r²SCAN+rVV10 with HSE06 band edges run on Pna21 ZnSiN2(100) on Fm-3m Ar(100), fit 3 finished: valence band discontinuity ΔEv (positive if higher in ZnSiN2) = 4.09 eV, conduction band discontinuity ΔEc (positive if higher in ZnSiN2) = -1.44 eV
r²SCAN+U run on F3FeK (space group Cmmm) finished: Fe–F nearest-neighbor distance = 2.05 Å, K–F nearest-neighbor distance = 2.84 Å
DFT-r2SCAN run on Mg2S3Sr (space group P-3m1) finished: Mg–S nearest-neighbor distance = 2.65 Å, Sr–S nearest-neighbor distance = 2.92 Å
DFT-HSE06 run on (001) F2KNO surface (space group Pnma), terminated by O over N, 2 F, K and O, from the bulk band edges finished: E_vac − E_CBM = 2.59 eV
DFT-r2SCAN run on Gd2Mo4O15 (space group P-1) finished: m* of holes at 10° from the a-axis = 8.2 m₀, mh* (31° from c) = 29 m₀
r²SCAN+rVV10 with HSE06 band edges run on Sr4Se3S (space group P4/mmm), Se vacancy, site 1c at 0.5 0.5 0 (remark: further charges may be stable) finished: ε(+2/+1) − Ev = 1.32 eV, Ec − ε(+2/+1) = 1.78 eV, ε(+1/0) − Ev = 2.60 eV, Ec − ε(+1/0) = 0.51 eV
DFT-r2SCAN run on AsIn3PSb (space group P3m1) finished: a-axis lattice constant = 4.375 Å, unit-cell parameter c = 10.75 Å, crystal density = 5.330 g/cc, average nearest-neighbour interatomic distance = 2.634 Å
r²SCAN+rVV10 run on NF3 (space group I-43d) finished: computed bandgap = 7.42 eV